Computed values

Lu2MoO6 (space group C2/c) by DFT-HSE06 → calculated minimum vertical gap between the valence and conduction bands 3.19 eV, calculated band gap with SOC 3.12 eV
SrV2SiO8 (space group P-3) by DFT-r2SCAN → average electron effective mass 8.00 m_0
LaAgSSe (space group R-3m) by DFT-PBEsol → frequency of the lowest Γ-point optical mode (negative values denote imaginary frequencies) 24.21 cm⁻¹
La2O2Se (space group P-3m1), selenium-on-oxygen antisite defect (Se_{O}) by r2SCAN with HSE06 band edges → no-phonon line energy for electron trapping by the defect in charge state +1 2.88 eV, Franck-Condon shift dFC for capture of an electron by a center of charge +1 0.63 eV, average vibrational quantum for electron capture by a centre of charge +1 27 meV, Huang–Rhys factor (lower bound) for electron capture in the +1 charge state 23.8, classical electron capture barrier for charge state +1 1.99 eV, vertical emission energy for radiative electron capture by the +1 state 2.25 eV